formula, symmetry, functional, result
rhombohedral Hg₂Zn₃S₅, "R3m, #160", SevenNet-l3i5 (machine-learned potential), unit cell volume (hexagonal axes) 684.7 Å³; number of formula units Z 3
monoclinic Zn₂GaTi₂N₅, "Cc, #9", r²SCAN, unit cell volume 474.4 Å³; number of formula units Z 4
cubic Ag₈Sb₆O₁₉, "I23, #197", r²SCAN, unit cell volume (Z = 2) 839.5 Å³
Cd2TeSe, Cm, r²SCAN, unit cell volume (16 atoms) 512.0 Å³
orthorhombic W₉Ir₉B₂, "Imm2, #44", PBE, unit cell volume 572.4 Å³; number of formula units Z 2; volume per atom 14.31 Å³
hexagonal CrMoPt₆, "P6̄m2, #187", r²SCAN, unit cell volume 120.7 Å³; number of formula units Z 1
CoNiGeSi, Pmc21, PBEsol, unit cell volume 98.01 Å³; number of atoms in the cell 8
trigonal CoAgNi, "P3m1, #156", EAM (force field), unit cell volume 40.22 Å³; number of formula units Z 1
CdP2, I4122, r²SCAN, unit cell volume (12 atoms) 269.1 Å³
rhombohedral Sb₂RuFeO₆, "R3, #146", CHGNet 0.3.0 (machine-learned potential), unit cell volume (hexagonal axes) 410.8 Å³; number of formula units Z 3
tetragonal WP₂, "I4/mcm, #140", r²SCAN, unit cell volume (Z = 4) 174.9 Å³
orthorhombic Ca₂Pt₂Sb, "Immm, #71", r²SCAN, unit cell volume 224.2 Å³; number of atoms in the cell 10
trigonal HfNb₂Mo₃N₆, "P3m1, #156", PET-MAD-S 1.6 (machine-learned potential), unit cell volume (Z = 1) 127.2 Å³; volume per atom 10.60 Å³
monoclinic Ca₂CdI₆, "C2/m, #12", HSE06+D3(BJ), unit cell volume 662.0 Å³; number of formula units Z 2; volume per atom 36.78 Å³
tetragonal BaAuGe₃, "I4mm, #107", r²SCAN, unit cell volume 227.5 Å³; number of formula units Z 2
triclinic LiMn₂O₃, "P1, #1", r2SCAN+U, unit cell volume 236.2 Å³; number of formula units Z 4